Simulation summary

## LiLa3CdO6 in R-3c, rhombohedral
r²SCAN0 results
unit-cell volume (hexagonal axes, 66 atoms): 883.7 Å³

## La3Co4Ge4 in I4/mmm, tetragonal
DFT (r2SCAN) results
unit-cell volume: 425.3 Å³
number of formula units Z: 2

## K3GaO3 in C2/m, monoclinic
DFT (r2SCAN) results
unit-cell volume: 495.3 Å³
number of atoms in the cell: 28

## RhPt3Ga in Cmcm, orthorhombic
DFT (r2SCAN) results
unit-cell volume: 294.4 Å³
number of formula units Z: 4

## Sc5Sb4S in Immm, orthorhombic
MACE-MPA-0 (machine-learned potential) results
unit-cell volume (Z = 2): 482.3 Å³
volume per atom: 24.11 Å³

## TaTiCo6 in P-6m2, hexagonal
EAM (force field) results
unit-cell volume: 99.37 Å³
number of atoms in the cell: 8
volume per atom: 12.42 Å³

## InGa2As3 in I-4m2
DFT (PBE) results
unit-cell volume: 308.9 Å³
number of atoms in the cell: 12
volume per atom: 25.74 Å³

## LiCmPo2 in R-3m, rhombohedral
r²SCAN+rVV10 results
unit-cell volume (hexagonal axes): 378.1 Å³
number of atoms in the cell: 12

## hcp Hf in P63/mmc
DFT (PBE) results
unit-cell volume: 45.21 Å³
number of atoms in the cell: 2
volume per atom: 22.60 Å³

## chalcopyrite cadmium tin phosphide in I-42d, tetragonal
DFT (r2SCAN) results
unit-cell volume (Z = 4): 408.3 Å³
volume per atom: 25.52 Å³

## alpha-strontium metatantalate
PBE+D3 results
unit-cell volume (Z = 4): 476.6 Å³

## CaBi2Se4 in R-3m
r²SCAN+rVV10 results
unit-cell volume (hexagonal axes): 595.1 Å³
number of atoms in the cell: 21

## cubic lead scandium tantalate
DFT (r2SCAN) results
unit-cell volume: 536.4 Å³
number of formula units Z: 4

## WB2 in R-3m
DFT (LDA) results
unit-cell volume (hexagonal axes): 83.32 Å³
number of atoms in the cell: 9
volume per atom: 9.258 Å³

## InSi2VO8 in I-4m2, tetragonal
RPBE results
unit-cell volume: 257.2 Å³
number of formula units Z: 2

## Cu4PbGeS4Se2 in Cm
DFT (r2SCAN) results
unit-cell volume: 496.5 Å³
number of atoms in the cell: 24

## Ba2ScBiSn2O9 in Cmmm, orthorhombic
DFT (PBEsol) results
unit-cell volume (Z = 2): 412.3 Å³

## RuCoNiSi6 in P3m1, trigonal
DFT (PBE) results
unit-cell volume: 124.0 Å³
number of atoms in the cell: 9

## ScNiAl in P-62m, hexagonal
rev-vdW-DF2 results
unit-cell volume: 141.6 Å³
number of formula units Z: 3

## Zr2NbVO8F2 in Cm, monoclinic
hybrid DFT (HSE06) results
unit-cell volume (28 atoms): 394.3 Å³

## La2ScZrN4 in P-3m1
DFT (r2SCAN) results
unit-cell volume: 115.5 Å³
number of formula units Z: 1

## MgSnP in R-3m, rhombohedral
PET-MAD-S 1.6 (machine-learned potential) results
unit-cell volume (hexagonal axes, Z = 6): 474.9 Å³

## ordered Ba0.5Ca0.5Ga in Pnma, orthorhombic
DFT (r2SCAN) results
unit-cell volume (16 atoms): 513.6 Å³

## TcPdO4 in P21/c
SevenNet-l3i5 (machine-learned potential) results
unit-cell volume: 136.6 Å³
number of atoms in the cell: 12